Simulation summary

| compound | space group | system | functional | remark | result |
|---|---|---|---|---|---|
| trigonal PbZnMnF6 | P-31c, no. 163 | - | r2SCAN+U | - | Js 0.43 T |
| Y6Ru2Bi | Immm | - | r2SCAN meta-GGA | - | Y 4d partial density of states at the Fermi level per eV per Y atom 0.72; Ru 4d partial density of states at the Fermi level per eV per Ru atom 0.36; Bi 6s partial density of states at the Fermi level per eV per Bi atom 0.012; Bi 6p partial density of states at the Fermi level per eV per Bi atom 0.087 |
| β-NaFeO2-type CdGeN2 | - | germanium-on-cadmium antisite defect | DD-RSH-CAM | further charges may be stable | double donor level (+2/+1) above Ev 2.46 eV; double donor level (+2/+1) below Ec 0.07 eV; donor level (+1/0) above Ev 2.51 eV; donor level (+1/0) below Ec 0.02 eV |
| K2NpMoO6 | I4/mmm | - | r2SCAN+U | - | magnitude of ms(Np) with SOC 0.86 Bohr magnetons; magnitude of ms(Mo) with SOC 1.00 Bohr magnetons |
| cubic Ni4CoFeS8 | F-43m, no. 216 | - | r2SCAN+SOC | - | Ni orbital moment for magnetization along the a axis 0.041 Bohr magnetons; Co orbital moment for magnetization along the a axis 0.080 Bohr magnetons; Fe orbital moment for magnetization along the a axis 0.039 Bohr magnetons |
| orthorhombic MgPdZn2 | Pmmn, no. 59 | - | r2SCAN meta-GGA | - | absorption cross section per particle volume (C_abs/V) for a small sphere immersed in water, 400 to 700 nm 20 μm²/μm³; absorption cross section per particle volume (C_abs/V) for a small sphere immersed in water, 700 to 1350 nm 2.9 μm²/μm³ |
| trigonal SrRuTeO6 | P312, no. 149 | at a temperature of 600 K | r2SCAN meta-GGA | - | median mean free path (MFP) of heat-conducting phonons 12 nm; median group velocity of heat-carrying phonons 2.8 km/s; median phonon lifetime (heat-carrying modes) 4.0 ps |
| monoclinic CrVSe5 | P21/m, no. 11 | - | r2SCAN+rVV10 | - | Se–Se nearest-neighbor distance 2.31 Å; dNN(Cr–Se) 2.49 Å; dNN(V–Se) 2.55 Å |
| orthorhombic Cu2O3 | Cmmm, no. 65 | zinc substitutional on copper (site 2 of 3), 1 out of 12 | r2SCAN+rVV10 | - | average DOS within approximately ±0.4 eV of the Fermi level 0.402 states/eV per atom; spin polarization near the Fermi level -15.82 %; total spin moment per cell 6.731 Bohr magnetons; max. atomic spin moment ms 0.650 Bohr magnetons |
| orthorhombic IrCu4Zn3 | Immm, no. 71 | - | r2SCAN meta-GGA | - | Drude plasma frequency 5.67 eV; rms band velocity at the Fermi level 7.46 ×10⁵ m/s; electrical resistivity times electron MFP 12.1 ×10⁻¹⁶ Ω m²; lowest plasma frequency ωp 5.28 eV; maximum Drude plasma frequency 5.91 eV; ρλ along the most favorable axis 11.1 ×10⁻¹⁶ Ω m² |
| rhombohedral FrKI2 | R-3m, no. 166 | - | r2SCAN+rVV10 shifted to the HSE06 gap | - | long-wavelength limit of the optical refractive index n∞ 1.73; ε∞ 3.00; RI at 589 nm 1.77; Δn(λ → ∞) 0.011; birefringence Δn at 589 nm 0.013; Abbe number 27 |
| orthorhombic Ba4Ti6O13N | Fmm2, no. 42 | - | r2SCAN meta-GGA | - | net magnetization 0.00 Bohr magnetons per atom |